compound & space group & theory & remark & result \\
\hline
B2 CoGa & - & r2SCAN & - & max. atomic moment 0.72 μ_B; magnetization 0.00 T; magnitude of the spin polarization at the Fermi level 0.0 %; magnetic energy difference ΔE = E$_{other}$ − E$_{FM}$ (lowest-energy other order) -39 meV per magnetic atom \\
Rb2CrF4 & P21/c & r2SCAN+U+rVV10 & the magnetic order is undecided & max. atomic moment 3.03 μ_B; magnetization 0.36 T; magnetic energy difference ΔE = E$_{other}$ − E$_{FM}$ (lowest-energy other order) 0.0 meV per magnetic atom \\